Computed values

Crystal	Symmetry	Case	Method	Remark	Result
In3GaS3Se3	R3	(0001)-plane biaxial strain: -2%	r2SCAN	doubtful: the gap is so narrow that the bands may be crossed or inverted	theoretical lowest direct bandgap 0.054 eV
Rb2AgCrCl6	P-3m1	-	r2SCAN+U+rVV10 shifted to the HSE06 gap	-	ordinary refractive index at 589 nm 1.81; refractive index n in the crystallographic c direction at λ = 589 nm 1.85
I-42d CuInS2(101) on P-3m1 CaMg2As2(10-11)	-	-	r2SCAN+rVV10	-	W_sep 0.617 J m⁻²; shortest interfacial contact distance 2.28 Å; interface dipole Δ 1.05 eV
Pd2Ag2Zn intermetallic	I4/mmm	-	PBEsol	-	mean atomic volume 15.0 Å³ per atom
nickel palladium uranium oxide (NiPdUO6)	P42nm	-	r2SCAN+U	-	absolute value of the spin moment μ_S at the Ni site (SOC included) 1.67 Bohr magnetons
calcium copper oxide (Ca2CuO3)	Immm	-	r2SCAN+U	-	bulk elastic modulus 125 GPa
RuIrSn6 intermetallic	P4/n	-	PBEsol	-	mean atomic volume 22.0 Å³ per atom
Be2HgZnS4	P3m1	-	PET-OMat-S+D3(BJ) (machine-learned potential)	-	E_form -0.73 eV per atom